Calculated properties

Formula & Space group & Case & Method & Result & experimental value \\
\hline
trigonal antimony triiodide (SbI3) & - & - & r2SCAN+rVV10 & C$_{V}$,m at 50 K 66.8 J/(mol K); C$_{V}$,m at 100 K 88.4 J/(mol K); C$_{V}$,m at 200 K 96.8 J/(mol K); C$_{V}$,m at 298 K 98.4 J/(mol K); C$_{V}$,m at 600 K 99.6 J/(mol K); C$_{V}$,m at 1000 K 99.6 J/(mol K) & heat capacity 98.1 J/(mol K) (298.15 K) \\
Hf$_{5}$VNb$_{2}$Co$_{4}$ & I4/mmm, no. 139 & - & PBEsol+DMFT & electronic heat capacity coefficient 52.25 mJ/(mol K²) & - \\
Cu3Au4Ga & Cmmm & - & r2SCAN & energy above hull (E$_{hull}$) 70 meV per atom; cohesive energy per atom 3.55 eV atom⁻¹; density of states at the Fermi energy 0.29 per eV per atom; bare electronic specific heat coefficient γ 5.52 mJ/(mol K²); mass per unit volume 13.71 g cm⁻³; spin-orbit-corrected formation energy per atom -0.030 eV atom⁻¹ & - \\
Gd4B4O11F2 & C2/c & - & r2SCAN & lattice vibrational entropy at 50 K 25 J/(mol K); lattice vibrational entropy at 100 K 92 J/(mol K); lattice vibrational entropy at 200 K 233 J/(mol K); lattice vibrational entropy at 298 K 357 J/(mol K); lattice vibrational entropy at 600 K 638 J/(mol K); lattice vibrational entropy at 1000 K 882 J/(mol K) & - \\
AgCd$_{2}$AlS$_{4}$ & I-42m, no. 121 & - & r2SCAN & equilibrium volume at room temperature 23.43 Å³/atom; mass density at room temperature 4.32 g cm⁻³; bulk modulus K$_{0}$ in the static approximation 64 GPa; incompressibility at 0 K 63 GPa; incompressibility at room temperature 63 GPa; isobaric heat capacity at room temperature 180.8 J/(mol K) & - \\
Nb$_{6}$Mo$_{5}$Pt & Immm, no. 71 & - & r2SCAN & energy above hull (E$_{hull}$) 4 meV per atom; cohesive energy per atom 6.27 eV atom⁻¹; density of states at the Fermi energy 0.47 per eV per atom; bare electronic specific heat coefficient γ 13.3 mJ/(mol K²); mass per unit volume 10.24 g cm⁻³; spin-orbit-corrected formation energy per atom -0.233 eV atom⁻¹ & - \\
MgZrCo & Cmcm, no. 63 & - & PBEsol+DMFT & electronic heat capacity coefficient 5.202 mJ/(mol K²) & - \\
VRuCoGa & F-43m & (110) surface, 6.2 Å film & PBEsol+DMFT & electronic heat capacity coefficient 7.236 mJ/(mol K²) & - \\
Nb2MnAl3 & P63/mmc & - & r2SCAN & energy above hull (E$_{hull}$) 0.0 meV per atom; cohesive energy per atom 4.88 eV atom⁻¹; density of states at the Fermi energy 0.51 per eV per atom; bare electronic specific heat coefficient γ 7.20 mJ/(mol K²); mass per unit volume 5.73 g cm⁻³ & - \\
Hf$_{2}$TaVS$_{8}$ & P3m1, no. 156 & - & PBEsol+DMFT & electronic heat capacity coefficient 30.76 mJ/(mol K²) & - \\
YRuCuSi$_{2}$ & I-4m2, no. 119 & - & r2SCAN & energy above hull (E$_{hull}$) 84 meV per atom; cohesive energy per atom 5.45 eV atom⁻¹; density of states at the Fermi energy 0.44 per eV per atom; bare electronic specific heat coefficient γ 5.15 mJ/(mol K²); mass per unit volume 6.45 g cm⁻³ & - \\
A15 V$_{3}$Pt & Pm-3n, no. 223 & -3% uniaxial strain along [111] & PBEsol+DMFT & electronic heat capacity coefficient 19.560 mJ/(mol K²) & - \\
Ca$_{3}$MgSe$_{4}$ & P4/mmm, no. 123 & - & r2SCAN+rVV10 & lattice vibrational entropy at 50 K 28.8 J/(mol K); lattice vibrational entropy at 100 K 97.6 J/(mol K); lattice vibrational entropy at 200 K 208.0 J/(mol K); lattice vibrational entropy at 298 K 281.6 J/(mol K); lattice vibrational entropy at 600 K 417.6 J/(mol K); lattice vibrational entropy at 1000 K 518.4 J/(mol K) & - \\
indium titanate (In$_{2}$TiO$_{5}$) & Cmcm, no. 63 & - & r2SCAN & C$_{V}$,m at 50 K 24.0 J/(mol K); C$_{V}$,m at 100 K 66.4 J/(mol K); C$_{V}$,m at 200 K 124.8 J/(mol K); C$_{V}$,m at 298 K 155.2 J/(mol K); C$_{V}$,m at 600 K 185.6 J/(mol K); C$_{V}$,m at 1000 K 194.4 J/(mol K) & - \\
GaB$_{2}$NSb$_{2}$ & P3m1, no. 156 & - & PBEsol & standard entropy at 298.15 K 130.20 J/(mol K) & - \\
Pd$_{2}$PtGe & P4/mmm, no. 123 & - & r2SCAN & energy above hull (E$_{hull}$) 82 meV per atom; cohesive energy per atom 4.76 eV atom⁻¹; density of states at the Fermi energy 0.25 per eV per atom; bare electronic specific heat coefficient γ 2.40 mJ/(mol K²); mass per unit volume 13.39 g cm⁻³; spin-orbit-corrected formation energy per atom -0.310 eV atom⁻¹ & - \\